{"formula": "tantalum titanium silicide (TaTiSi2)", "sg": "R-3m", "xc": "DFT (PBEsol)", "conventional cell volume (hexagonal axes) [Å³]": 195.2, "number of atoms in the cell": 12, "volume per atom [Å³]": 16.26}
{"formula": "manganese zinc telluride (MnZnTe2)", "sg": "P-6m2", "xc": "DFT (PBEsol)", "unit-cell volume (4 atoms) [Å³]": 112.1, "volume per atom [Å³]": 28.01}
{"formula": "copper zinc aluminum telluride (CuZn2AlTe4)", "sg": "Aem2", "xc": "HSE06 hybrid DFT", "cell volume V (Z = 4) [Å³]": 907.5, "volume per atom [Å³]": 28.36}
{"formula": "Ca3TiCAs2", "sg": "P-6m2", "xc": "DFT (PBE)", "remark": "not the ground state", "unit cell volume [Å³]": 162.7, "number of atoms in the cell": 7}
{"formula": "ordered Mg0.5Hg0.5S", "sg": "C2/m", "xc": "PET-MAD-S 1.6 (machine-learned potential)", "conventional cell volume (8 atoms) [Å³]": 181.5}
{"formula": "Mg4RhPd intermetallic", "sg": "P4/nbm", "xc": "r2SCAN meta-GGA", "unit cell volume (Z = 2) [Å³]": 223.2}
{"formula": "CaAuLi intermetallic", "sg": "Imm2", "xc": "PET-OMat-S (machine-learned potential)", "unit cell volume [Å³]": 268.1, "number of formula units Z": 4}
{"formula": "Y3GeN2", "sg": "P63/mmc", "xc": "r2SCAN+rVV10", "volume of the unit cell [Å³]": 210.0, "number of formula units Z": 2, "volume per atom [Å³]": 17.50}
{"formula": "holmium cobalt silicide (HoCo2Si2)", "sg": "I4/mmm", "xc": "r2SCAN+rVV10", "unit-cell volume (10 atoms) [Å³]": 141.4}
{"formula": "NaLuPo2", "sg": "R-3m", "xc": "DFT (PBEsol)", "unit cell volume (hexagonal axes) [Å³]": 384.9, "number of formula units Z": 3, "volume per atom [Å³]": 32.07}
{"formula": "AuCuZnAl intermetallic", "sg": "P4mm", "xc": "r2SCAN meta-GGA", "volume of the unit cell (4 atoms) [Å³]": 57.11, "volume per atom [Å³]": 14.28}
{"formula": "GeSi2", "sg": "Imma", "xc": "PET-MAD-S 1.6 (machine-learned potential)", "unit cell volume [Å³]": 251.6, "number of formula units Z": 4}
{"formula": "TaNb2W2Ru intermetallic", "sg": "Cmmm", "xc": "DFT (PBEsol)", "volume of the conventional unit cell [Å³]": 193.5, "number of atoms in the cell": 12}
{"formula": "Ti3ZnAl2 intermetallic", "sg": "P4/mmm", "xc": "DFT-LDA", "volume of the unit cell [Å³]": 89.72, "number of formula units Z": 1}
{"formula": "Sc4Pt7Al6 intermetallic", "sg": "Im-3m", "xc": "DFT (PBE)", "volume of the unit cell [Å³]": 567.8, "number of atoms in the cell": 34, "volume per atom [Å³]": 16.70}
{"formula": "LiMnPt2 intermetallic", "sg": "I4/mmm", "xc": "r2SCAN meta-GGA", "volume of the conventional unit cell (Z = 2) [Å³]": 112.2}